Calculated properties

1. NaCaSiO3(OH) [P2_1]: r2SCAN electron effective mass along a direction 18° from the reciprocal axis c* 0.50 m₀, electron effective mass perpendicular to that direction 0.47 m₀
2. Sc2Co3Al [R-3m]: r2SCAN resistivity × MFP, worst axis 24.5 ×10⁻¹⁶ Ω m²
3. BaGa3Al [I4mm]: PBEsol lowest zone-center optical phonon frequency (negative if imaginary) 63.33 cm-1, ab-plane electron-phonon resistivity at 300 K 17.97 micro-ohm cm, c-axis electron-phonon resistivity at 300 K 35.15 micro-ohm cm, electron-phonon coupling parameter 0.421, electron mean free path at 300 K 8.880 nm
4. Ba2Ag3Zn4Al [P-4m2]: r2SCAN formation enthalpy -0.20 eV/atom
5. CaAgIrF6 [P-31c]: r2SCAN incompressibility 42 GPa
6. beta-HgB4O7: r2SCAN (remark: signs depend on the cell's orientation) piezoelectric modulus d15 11.2 pC/N, piezoelectric modulus d24 7.9 pC/N, piezoelectric modulus d31 3.5 pC/N, piezoelectric modulus d32 3.1 pC/N, piezoelectric modulus d33 1.4 pC/N
7. Ti4ZnAl11 [P4mm]: r2SCAN nearest-neighbour bond length d(Ti–Al) 2.72 Å, closest Al–Al contact distance 2.75 Å, nearest-neighbour bond length d(Ti–Zn) 2.75 Å
8. AgHg2BS4 [Pmn2_1]: an optimally tuned hybrid with spin-orbit coupling calculated bandgap 1.75 eV
9. AgHgAl2O4 [P-6m2]: WC (remark: doubtful: it includes the strain energy of another functional's geometry) formation enthalpy -2.03 eV/atom
10. Li2HgBr4 [I-42m], at 0.5 GPa: PBEsol lowest zone-center optical phonon frequency (negative if imaginary) 42.51 cm-1, one-third of the trace of the high-frequency dielectric tensor 3.771, mean long-wavelength refractive index 1.942, extraordinary minus ordinary refractive index -0.013
11. KLu2FeO6 [R-3]: SOGGA calculated bandgap 0.70 eV
12. Mg2HgSe3 [Cc]: r2SCAN incompressibility 49 GPa
13. orthorhombic UB2C: mBEEF electronic DOS in a window of about ±0.2 eV centered on the Fermi energy 1.073 states/eV per atom
14. Ca3Mg7Sn4 [C2/m]: r2SCAN density ρ 3.52 g/cm3, energy above the convex hull of competing phases 52 meV/atom, energy of cohesion 2.66 eV/atom, N(E_F) 0.31 per eV per atom
15. ZnHfO3 [R-3c], hole-type charge carriers: HSE06 with spin–orbit coupling Seebeck coefficient S at T = 600 K and doping concentration 1e+18 cm⁻³ 749 μV K⁻¹, Seebeck coefficient S at T = 600 K and doping concentration 1e+19 cm⁻³ 551 μV K⁻¹, Seebeck coefficient S at T = 600 K and doping concentration 1e+20 cm⁻³ 355 μV K⁻¹, Seebeck coefficient S at T = 600 K and doping concentration 1e+21 cm⁻³ 180 μV K⁻¹
16. Nd2CuGe2O8 [Cm]: r2SCAN net magnetic moment excluding 4f moments 0.00 μB per formula unit